Crystal; Space group; Method; Result
tetragonal intermetallic RuIr; P4/mmm, #123; PBEsol; "unit-cell volume (2 atoms) 27.31 Å³; volume per atom 13.66 Å³"
L12 TaRh3; Pm-3m; r²SCAN+D4; unit-cell volume (4 atoms) 57.28 Å³
Ag3HfF7; Cm; SevenNet-0 (machine-learned potential); unit-cell volume (22 atoms) 347.1 Å³
monoclinic titanium tantalum selenide TiTa2Se6; C2/m, #12; r²SCAN+rVV10; "unit-cell volume 407.2 Å³; number of atoms in the cell 18; volume per atom 22.62 Å³"